DFT results

Q: What does DFT-r2SCAN give for NbSn in Pm-3m?
A: The volume of the conventional unit cell (Z = 1) is 39.26 Å³.

Q: What does DFT-r2SCAN give for CaPtAs in I41md?
A: The cell volume is 772.2 Å³ and the number of atoms in the cell is 36.